At the DFT-r2SCAN level, a defect pair of sulfur on the oxygen site and lanthanum on the hafnium site in m-hafnium dioxide (remark: La_Hf–S_O(+5) may not be converged; the host may rearrange around La_Hf–S_O(+5); the host may rearrange around S_O(+6); S_O(+6) may not be converged; a level of La_Hf–S_O may be missing) shows an association energy (La_Hf^{-} + S_O^{6+} → (La_Hf-S_O)^{5+}, positive if bound) of 1.81 eV.
According to DFT-HSE06, a vacancy of Al next to interstitial H in α-Al2O3 in R-3c (remark: the host may rearrange around v_Al–H_i(-4); v_Al–H_i(-4) may not be converged; v_Al can rearrange into a lower defect) has an association energy (Fermi energy at the conduction band edge, positive if bound) of -0.74 eV.